Calculated properties

compound; space group; method; result
tetragonal Nb5Pd4As4; I4/m, No. 87; r2SCAN; "electrons per atom (filled shells, Nb 4d) 4.3; band centre from the Fermi level (filled shells, Nb 4d) -2.69 eV; electrons per atom (filled shells, Pd 4d) 9.2; band centre from the Fermi level (filled shells, Pd 4d) -3.56 eV; electrons per atom (filled shells, As 4s) 1.4; band centre from the Fermi level (filled shells, As 4s) -12.78 eV"
rhombohedral NiVCl6; R3, No. 146; r²SCAN+U; formation energy -1.1 eV per atom
RhCoHgAl; F-43m; PBEsol; formation energy -0.1 eV per atom
rhombohedral TlAsO3; R-3, No. 148; r²SCAN+rVV10; "energy above hull 0.0 meV/atom; cohesive energy 4.08 eV/atom; density 6.99 g/cm³; formation energy with spin-orbit coupling -1.258 eV/atom"